monoclinic Sr₃CoMn₂O₉ (C2/m) | DFT (r2SCAN) | mean spins with what they induce (Co) 4.52 μB | mean spins with what they induce (Mn) 3.22 μB